Calculated properties

DFT-PBEsol run on MgY2HfO6 (R-3) finished: elastic Debye temperature = 470.6 K
DFT-PBEsol run on Pb2Sn2SeSTe2 (Pm) finished: elastic Debye temperature = 208.4 K
PET-OMAD-S (machine-learned potential) run on YIn (R-3m) finished: elastic Debye temperature = 210.4 K
DFT-PBEsol run on TiNb2MoN4 (Pmm2) finished: elastic Debye temperature = 780.6 K
MACE-MPA-0 (machine-learned potential) run on Ta2Nb3Te4 (Cm) finished: elastic Debye temperature = 214.9 K
PET-OMAD-S (machine-learned potential) run on Sn2SiGe2 (Cm) finished: elastic Debye temperature = 251.5 K
MACE-MPA-0 (machine-learned potential) run on CrIrCo (P2_1/m) finished: elastic Debye temperature = 448.4 K
DFT-PBEsol run on Nb2Cu3 (Immm) finished: elastic Debye temperature = 290.7 K
DFT-PBEsol run on HfCuSn (F-43m) finished: elastic Debye temperature = 294.1 K
DFT-PBEsol run on LaLu3O6 (Cm) finished: elastic Debye temperature = 335.0 K
DFT-r2SCAN run on Sr2ZrNbO6 (C2/m) finished: elastic Debye temperature = 478.8 K
DFT-PBEsol run on BaLaKS3 (Cmcm), on the lattice of BaLaAgS3 finished: elastic Debye temperature = 225.2 K
DFT-PBEsol run on PdNiCuGa (I-4m2) finished: elastic Debye temperature = 363.5 K
DFT-PBEsol run on Al2BiPTe4 (P2/m) finished: elastic Debye temperature = 191.2 K
DFT-r2SCAN run on HfBi3 (Cmcm) finished: elastic Debye temperature = 161.3 K
DFT-PBEsol run on Mg3ZnSTe3 (R3m) finished: elastic Debye temperature = 215.0 K